| compound | symmetry | theory | average Cd-site bond length (6 nearest neighbors) [Å] |
|---|---|---|---|
| Pb3CdSSe3 | Cm | HSE06 | 2.879 |